With r2SCAN+D3(BJ), we obtain for Ta2SnVS8 (Pmm2) a unit cell volume of 242.3 Å³ and a number of atoms in the cell of 12.

With DFT (r2SCAN), we obtain for Mo₂W₆Cr (#71) a conventional cell volume of 277.0 Å³ and a number of formula units Z of 2.